Computed values

r2SCAN+rVV10 gives Sc$_4$AsTe$_3$ (space group P$\bar{3}$m1) a total magnetic moment per formula unit of 0.00 μ_B. DFT-r2SCAN gives CaZnAl$_2$ (space group Cmcm) a magnetic moment per formula unit of 0.00 μB. OFR2 predicts that corundum-type V$_2$O$_3$ (space group R$\bar{3}$c) (remark: other calculations of this phase find no net moment) has a net moment per formula unit of 4.0 μB. LDA+SOC gives La$_2$CrIr$_3$P$_4$ (space group P$\bar{4}$m2) (remark: other calculations of this phase find no net moment) a total magnetic moment per formula unit of 2.38 μB. DFT-r2SCAN gives Mn$_2$CuAu$_3$ (space group Cmmm) a magnetic moment per formula unit of 0.00 μB. PBEsol+SOC gives Fe2CoMn3 (space group P2/m) a total magnetic moment of 0.00 μB per formula unit. DFT-r2SCAN gives Sc$_{23}$VO$_{32}$ (space group P4/mmm) (remark: the magnetic order is undecided) a magnetic moment per formula unit of 1.33 μB. DFT-r2SCAN predicts that Li$_3$RuO$_4$ (space group P4$_1$22) has a net magnetic moment of 0.00 μB per formula unit. PBE+rVV10L predicts that Ti$_2$TaMoCo$_8$ (space group P3m1) (remark: another spin order may be lower) has a net moment per formula unit of 4.82 μB. r2SCAN+rVV10 predicts that Fr$_2$VS$_2$ (space group Ibam) has a net moment per formula unit of 0.00 μB. DFT-r2SCAN gives Ca$_2$Pt$_2$Ga (space group C2/c) a net moment per formula unit of 0.00 μB. MS1 predicts that K$_3$MgCoBiO$_6$ (space group C2) (remark: doubtful: the run may have ended in a false, metastable or unconverged electronic or spin state; another spin order may be lower) has a net magnetic moment of 1.00 μB per formula unit. DFT-r2SCAN gives Ca$_2$MnCdSb$_2$F$_2$ (space group P$\bar{4}$m2) a magnetic moment of 0.00 μB/formula unit. DFT-HSE06 gives chalcopyrite MgSiP2 (space group I-42d) a net moment of 0.00 μB/formula unit. DFT-PBEsol predicts that NbCo (space group Pm-3m) has a magnetic moment of 1.69 μB per formula unit. DFT-HSE06 gives Cd$_3$BeSe$_4$ (space group P$\bar{4}$3m) a total spin moment of 0.00 μB per formula unit. DFT-r2SCAN gives Ba$_2$SeO$_5$ (space group Pnma) a magnetic moment per formula unit of 0.00 μB. DFT (LDA) gives RuCoSi$_2$ (space group P2$_1$) a magnetic moment per formula unit of 0.00 μB. r2SCAN+U gives TlTiF$_4$ (space group C2/c) a total spin moment of 0.00 μB/formula unit. DFT-r2SCAN predicts that Eu$_2$RhSi$_3$ (space group C222$_1$) has a net moment per formula unit of 0.00 μB. DFT-r2SCAN gives ScTiGa$_2$ (space group Fm$\bar{3}$m) a magnetic moment of 0.00 μB/formula unit. DFT-r2SCAN predicts that Ti2SiO6 (space group P-31m) has a magnetic moment of 0.00 μB/formula unit. r2SCAN+U predicts that CoFe4AlO8 (space group R3m) has a total magnetic moment of 16.00 μB/formula unit. r2SCAN+rVV10 predicts that La$_3$BiSe$_6$ (space group Pnnm) has a total spin moment per formula unit of 0.00 μB.